Simulation summary

formula & symmetry & method & remark & E_f [eV/atom] \\
\hline
Sn13O10F6 & C2/c, no. 15 & DFT-r2SCAN & - & -1.6 \\
Fe2Ca3Ge4 & C2/m, no. 12 & DFT-r2SCAN & - & -0.5 \\
ZnRbP & P6_3/mmc, no. 194 & optB88-vdW & - & -0.5 \\
Hg4CuAg8Ge3O16 & P1, no. 1 & DFT-r2SCAN & - & -0.6 \\
SrMnO3 & P63/mmc & r2SCAN+U & - & -2.5 \\
Zr10Ge7 & P-31m, no. 162 & DFT-r2SCAN & - & -0.9 \\
Zn3Pd12Cr & P4/mmm, no. 123 & DFT-r2SCAN & - & -0.3 \\
ZrKCsS3 & C2/c, no. 15 & r2SCAN+rVV10 & - & -1.7 \\
Zn2Mg2Se3Te & R3m, no. 160 & WC & doubtful: it includes the strain energy of another functional's geometry & -0.9 \\
BaNi2As2O8 & R-3, no. 148 & r2SCAN+U & - & -1.8 \\
Sc4GeSe2O & P2/m, no. 10 & DFT-PBEsol & - & -1.7 \\
Nb6UKCl18 & R3, no. 146 & r2SCAN+U & - & -1.7 \\
Au3CuTi4 & P4mm, no. 99 & DFT-PBEsol & - & -0.4 \\
La4P2Cl3 & P-3m1, no. 164 & r2SCAN+rVV10 & - & -2.2 \\
PdSnGe & P4/nmm & DFT-r2SCAN & - & -0.1 \\
La5Pd5Cu2 & C2/m & DFT-r2SCAN & - & -0.7 \\
Tl4H3F & I4/mmm, no. 139 & DFT-PBEsol & - & -0.1 \\
In5Rh4Ru & P4/mmm, no. 123 & DFT-r2SCAN & - & -0.4 \\
AlIn5P2As4 & P4mm, no. 99 & DFT-r2SCAN & - & -0.1 \\
BaCdBiH & P4/nmm & PET-OMAD-S (machine-learned potential) & - & -0.5 \\
RhYSi & P2_1/c, no. 14 & DFT-r2SCAN & - & -1.1 \\
Sn2VTa & Imm2, no. 44 & rev-vdW-DF2 & doubtful: it includes the strain energy of another functional's geometry & 0.0 \\
Al5Au3La2 & Ibam, no. 72 & DFT-r2SCAN & - & -0.8 \\
AuRhNi2 & P4/mmm, no. 123 & DFT-r2SCAN & - & 0.1 \\